Task: estimate the r2SCAN+rVV10 with HSE06 band edges result for an Ag-on-Cs antisite defect in CsAgHfTe$_3$ (No. 11) (growth conditions most conducive to defect formation).
Answer: defect formation energy with E$_F$ halfway between the VBM and CBM 0.81 eV

Q: What does r2SCAN+rVV10 with HSE06 band edges give for Bi on Sb's site in Al2BiSb (I-42d) (in the growth that favours it most)?
A: The defect formation energy with E$_F$ halfway between the VBM and CBM is 0.23 eV.

Task: estimate the r2SCAN+rVV10 with HSE06 band edges result for O vacancy in Rb5LiO2Te (P4/mmm) (in the growth that favours it most) (remark: further charges may be stable).
Answer: defect formation energy with E$_F$ halfway between the VBM and CBM 0.36 eV

Task: estimate the r2SCAN with HSE06 band edges result for a substitutional Al impurity at the Mg site in MgZnSeS (No. 160) (growth conditions most conducive to defect formation).
Answer: defect formation energy with E$_F$ halfway between the VBM and CBM -0.29 eV

Q: What does r2SCAN+rVV10 with HSE06 band edges give for a substitutional F impurity at the Se site in Rb$_4$Th$_2$(P$_2$Se$_6$)$_3$ (No. 2) (2i site at (0.27, 0.03, 0.98), under the growth conditions most favorable for the defect)?
A: The defect formation energy with E$_F$ halfway between the VBM and CBM is 1.59 eV.

Task: estimate the r2SCAN with HSE06 band edges result for a Cu-on-Hg antisite defect in CuHg$_2$AlS$_4$ (No. 82) (2b site (0, 0, 0.5), under growth conditions most favorable to the defect) (remark: further charges may be stable).
Answer: defect formation energy with E$_F$ halfway between the VBM and CBM 0.31 eV

Q: What does r2SCAN+rVV10 with HSE06 band edges give for interstitial Te in Zn3BeTe4 (P-43m) (in the growth that favours it most)?
A: The defect formation energy with E$_F$ halfway between the VBM and CBM is 2.79 eV.

Task: estimate the r2SCAN with HSE06 band edges result for a substitutional Mg impurity at the Sm site in KNaSmTaO$_5$ (No. 129) (growth conditions most conducive to defect formation).
Answer: defect formation energy with E$_F$ halfway between the VBM and CBM 1.28 eV

Task: estimate the r2SCAN+rVV10 with HSE06 band edges result for H at an interstitial site in BiInTe$_2$ (No. 160) (growth conditions most conducive to defect formation) (remark: The perfect crystal gains by a distortion that a defect or a carrier set off in another calculation, so it is probably unstable at 0 K, and these numbers are for the undistorted form).
Answer: defect formation energy with E$_F$ halfway between the VBM and CBM 0.88 eV

Task: estimate the r2SCAN+rVV10 with HSE06 band edges result for a substitutional Sn impurity at the Sb site in Ba$_2$GeSb$_4$S$_{10}$ (No. 135) (8h site at (0.13, 0.41, 0), under the most favorable growth conditions for the defect) (remark: further charges may be stable).
Answer: defect formation energy with E$_F$ halfway between the VBM and CBM 0.31 eV

Task: estimate the r2SCAN with HSE06 band edges result for Ag vacancy in AgGaGeS4 (I-4) (in the growth that favours it most) (remark: further charges may be stable).
Answer: defect formation energy with E$_F$ halfway between the VBM and CBM 0.01 eV

Task: estimate the r2SCAN+rVV10 with HSE06 band edges result for interstitial H in Mo2SeS3 (P3m1) (in the growth that favours it most).
Answer: defect formation energy with E$_F$ halfway between the VBM and CBM 1.66 eV